DFT results

Q: What does r²SCAN+rVV10 give for Li3Sb(110) [Fm-3m] covered by La(0001) [P6_3/mmc]?
A: The closest atomic contact across the interface is 3.12 Å and the interfacial dipole is -0.183 eV.

Q: What does r²SCAN+rVV10 give for Pm-3n Nb3Sn(111) on P-3m1 SrZn2As2(0001)?
A: The closest atomic contact across the interface is 2.59 Å and the interfacial dipole is -0.594 eV.